Calculated properties

formula; symmetry; functional; E_form [eV/atom]
Cu₂CoF₈; No. 2; r²SCAN+U+rVV10; -1.82
PbSiC₂; No. 160; r²SCAN; 0.83
Y₃NiAl₃Ge₂; No. 189; r²SCAN; -0.82
BeCdHg₂Te₄; No. 82; PET-OMat-S (machine-learned potential); -0.27